r2SCAN predicts that CuMnGaS3 in P1 (ferromagnetic alignment) has a magnetic moment of 0.83 μB per atom.
mBJ gives Pb3SnSe2S2 in Pmm2 ((1,1) superlattice) (remark: doubtful) an electron effective mass of 0.27 electron masses.
r²SCAN+U gives K3CdMn2F9 in P-3m1 an electrons per atom (filled shells, K 3p) of 6.0, a band centre from the valence band top (filled shells, K 3p) of -12.90 eV, an electrons per atom (filled shells, Cd 4d) of 9.9, a band centre from the valence band top (filled shells, Cd 4d) of -7.05 eV, an electrons per atom (filled shells, Mn 3d) of 5.1 and a band centre from the valence band top (filled shells, Mn 3d) of -1.68 eV.
r²SCAN+U predicts that Na3Mn3Si2O10 in Pm has a calculated least direct gap of 1.51 eV.
r2SCAN gives Mg2CdPbSeTe3 in Pm a calculated smallest direct gap of 1.978 eV.
r²SCAN + SOC gives MgZr3Fe8 in R3m a spin magnetisation of 0.96 T.
HSE06 gives Sc5PSe5 in C2/m a calculated band gap of 0.00 eV.
HSE06 gives a B-for-Te substitution (BTe) in rock-salt GaTe (1 of 16 replaced) (remark: doubtful) a substitution energy of 2.75 eV.
r2SCAN gives orthorhombic BeSiN2 in Pna21 (remark: signs depend on the cell's orientation) an electrons' part of the Pockels coefficient (r33) of 0.09 pm/V, an electrons' part of the Pockels coefficient (r13) of 0.24 pm/V, an electrons' part of the Pockels coefficient (r23) of 0.23 pm/V, an electrons' part of the Pockels coefficient (r51) of 0.24 pm/V and an electrons' part of the Pockels coefficient (r42) of 0.22 pm/V.
HSE06 gives Cd2TiO4 in P4322 a calculated band gap of 3.39 eV.
MS2 gives CaAlGaSe4 in Ama2 an electron effective mass of 0.45 electron masses.
Stillinger-Weber (force field) predicts that Hg4CdSeTe4 in R3m (under +1.2% shear between [11-20] and [0001]) has a lowest optical phonon at the zone centre (negative if imaginary) of 23.41 cm⁻¹.